Within PBE, InAlSbBi (space group R3m, no. 160) is found to have a cell volume V (hexagonal axes, Z = 3) of 415.6 Å³.

Within HSE06+D3, ScInS<sub>3</sub> (space group Cmc2<sub>1</sub>, no. 36) is found to have a unit-cell volume of 428.0 Å³ and a number of formula units Z of 4.

Within r2SCAN, Ba2Si3O8 (space group P21/c) is found to have a volume of the unit cell (52 atoms) of 834.6 Å³.

Within PBE, Hf<sub>2</sub>TaC<sub>3</sub> (space group I4/mmm, no. 139) is found to have a conventional cell volume (Z = 2) of 144.5 Å³.

Within PBEsol, Co<sub>3</sub>Pt<sub>2</sub> (space group P-3m1, no. 164) is found to have a unit cell volume of 126.0 Å³ and a number of atoms in the cell of 10.

Within HSE06, Hf<sub>2</sub>Mo<sub>3</sub>Pt (space group R-3m, no. 166) is found to have a cell volume (hexagonal axes) of 314.9 Å³, a number of atoms in the cell of 18 and a volume per atom of 17.50 Å³.

As4BePbSnZn (space group I-4, #82) was studied in PBEsol, where its cell volume equals 383.3 Å³ and its number of formula units Z equals 2.

LaMn<sub>2</sub>Si<sub>2</sub> (space group I4/mmm, no. 139) was studied in r2SCAN, where its unit cell volume (10 atoms) equals 185.1 Å³.